With r2SCAN+rVV10, we obtain for tetragonal Ga4GeSb2Te [I-42m] a net magnetic moment of 0.00 μB/atom.
Calculations on tetragonal TiCoNi2Ge2 [P4mm] (on the lattice of TiPdNi2Ge2) with PBEsol (remark: doubtful: two programs disagree under PBEsol) yield a net magnetic moment of 0.36 μB/atom.
With r2SCAN, we obtain for monoclinic CuFe5N4 [C2/m] a net magnetic moment of 0.00 μB/atom.
With r2SCAN+rVV10, we obtain for Ba3GdInS6 [R-3c] a net magnetic moment of 0.64 μB/atom.
With r2SCAN, we obtain for rhombohedral CaEuNCl [R3m] a net magnetic moment of 1.75 μB/atom.
Calculations on tetragonal Sr3Sn2O5S2 [I4/mmm] with r2SCAN+rVV10 yield a net magnetic moment of 0.00 μB/atom.
Calculations on PtRuO4 [I41md] with r2SCAN yield a net magnetic moment of 0.00 μB/atom.
With rMS-RPBEl, we obtain for Ti3GaVSe8 [R3m] a net magnetic moment of 0.15 μB/atom.
Calculations on tetragonal Fe3SnAl2 [P4/mmm] (on the lattice of Fe3GaAl2) with HSE03 (remark: doubtful: the cell isn't fully relaxed) yield a net magnetic moment of 1.14 μB/atom.
With LDA, we obtain for NbMoCo6 [P4/mmm] a net magnetic moment of 0.38 μB/atom.
With r2SCAN, we obtain for MnRu3Ga2 [Cmmm] a net magnetic moment of 0.42 μB/atom.
Calculations on perovskite CaTcO3 with r2SCAN yield a net magnetic moment of 0.00 μB/atom.
Calculations on rhombohedral Cs2UBr6Cl [R-3] with r2SCAN+U yield a net magnetic moment of 0.10 μB/atom.
With rVV10, we obtain for shandite Co3Sn2S2 a net magnetic moment of 0.14 μB/atom. Experimentally, it has a saturation moment per atom of 0.124 μB (shandite, single crystal).
With HSE06, we obtain for the (010) surface of Ag2MnCr2S6 [C2/m] (10.2 Å film) a net magnetic moment of 0.82 μB/atom.
With r2SCAN, we obtain for hexagonal Zr2Mn12P7 [P-6] a net magnetic moment of 0.00 μB/atom.
With r2SCAN, we obtain for Ba2MnTeO6 [Fm-3m] (+0.75% biaxial strain in the (001) plane) (remark: not the ground state) a net magnetic moment of 0.50 μB/atom.
With PBE0, we obtain for pyrite-type CdO2 a net magnetic moment of 0.00 μB/atom.
Calculations on cubic V2SiO4 [Fd-3m] with r2SCAN yield a net magnetic moment of 0.00 μB/atom.
With r2SCAN, we obtain for La3V2N6 [I4/mmm] a net magnetic moment of 0.00 μB/atom.
With HSEsol, we obtain for orthorhombic TiOCl [Pmmn] (remark: in its own antiferromagnetic order) a net magnetic moment of 0.00 μB/atom.
Calculations on tetragonal Hf2Mn [I4/mcm] with r2SCAN+rVV10 yield a net magnetic moment of 0.00 μB/atom.
With r2SCAN+rVV10, we obtain for trigonal Cs3Na2NpCl9 [P-3m1] a net magnetic moment of 0.20 μB/atom.
With r2SCAN+rVV10, we obtain for Zn5In2Sn5N12 [Pc] a net magnetic moment of 0.00 μB/atom.